formula & symmetry & theory & theoretical density [g cm⁻³] & energy relative to the most stable decomposition products [meV atom⁻¹] & cohesive energy E$_c$ [eV/atom] \\
\hline
Ag$_2$VO$_2$(PO$_4$) & C2/m, No. 12 & r2SCAN & 5.36 & -9 & 4.90 \\